DFT results

cubic Mn7O12 [Im-3, no. 204] by r²SCAN+U → maximum local magnetic moment 3.38 μB, spontaneous magnetization 1.53 T, magnitude of the spin polarization at the Fermi level 100 %, min(E_non-FM) − E_FM 17 meV per magnetic atom
monoclinic Rb2KCrO4 [P21, no. 4] by r²SCAN+U (remark: the magnetic order is undecided) → maximum local magnetic moment 0.77 μB, spontaneous magnetization 0.08 T, min(E_non-FM) − E_FM 0.0 meV per magnetic atom
Gd6FeSb2 [P-62m] by PBE → maximum local magnetic moment 7.27 μB, spontaneous magnetization 2.05 T, magnitude of the spin polarization at the Fermi level 4 %
hexagonal Li6HgBi [P-6m2, no. 187] by r²SCAN+rVV10 → maximum local magnetic moment 0.06 μB, spontaneous magnetization 0.06 T, magnitude of the spin polarization at the Fermi level 10 %
cubic CsFeTiO4 [F-43m, no. 216] by r²SCAN+U → maximum local magnetic moment 3.75 μB, spontaneous magnetization 0.00 T, min(E_non-FM) − E_FM -8 meV per magnetic atom
cubic YMnNi4 [F-43m, no. 216] by r2SCAN → maximum local magnetic moment 4.14 μB, spontaneous magnetization 0.80 T, magnitude of the spin polarization at the Fermi level 73 %
orthorhombic Cs3FeO4 [Pba2, no. 32] by r²SCAN+U (remark: the magnetic order is undecided) → maximum local magnetic moment 2.32 μB, spontaneous magnetization 0.10 T, min(E_non-FM) − E_FM 0.3 meV per magnetic atom
orthorhombic Ca3MnFe2O8 [Pmn21, no. 31] by r2SCAN → maximum local magnetic moment 3.72 μB, spontaneous magnetization 0.00 T, min(E_non-FM) − E_FM -115 meV per magnetic atom
rhombohedral Tl4Nb4O13 [R3m, no. 160] by HSE06 → maximum local magnetic moment 0.58 μB, spontaneous magnetization 0.08 T, min(E_non-FM) − E_FM 77 meV per magnetic atom
hexagonal BaAuGa [P63/mmc, no. 194] by r2SCAN → maximum local magnetic moment 0.08 μB, spontaneous magnetization 0.06 T, magnitude of the spin polarization at the Fermi level 38 %, min(E_non-FM) − E_FM 4.7 meV per magnetic atom
perovskite cerium scandate by r2SCAN → maximum local magnetic moment 0.92 μB
MnAl2Te4 [I-42m] by r2SCAN → maximum local magnetic moment 4.38 μB, spontaneous magnetization 0.00 T, min(E_non-FM) − E_FM -7 meV per magnetic atom
tetragonal KF2 [P4/mmm, no. 123] by PBE → maximum local magnetic moment 0.48 μB, spontaneous magnetization 0.20 T
tetragonal NpRhIn5 [P4/mmm, no. 123] by r2SCAN → maximum local magnetic moment 3.83 μB, spontaneous magnetization 0.00 T, magnitude of the spin polarization at the Fermi level 0.0 %
KCrPO4 [Pmn21] by r2SCAN (remark: the magnetic order is undecided) → maximum local magnetic moment 3.10 μB, spontaneous magnetization 0.44 T, min(E_non-FM) − E_FM 0.0 meV per magnetic atom
CuMn2Te4 [Fd-3m] by r2SCAN → maximum local magnetic moment 3.94 μB, spontaneous magnetization 0.46 T, magnitude of the spin polarization at the Fermi level 75 %, min(E_non-FM) − E_FM 65 meV per magnetic atom